First-principles data

Crystal; Symmetry; Functional; Maximum harvesting FOM (e_31,f)²/(ε_0ε_r) [GPa]
Ag2InBS4; I-4; DFT (r2SCAN); 4.1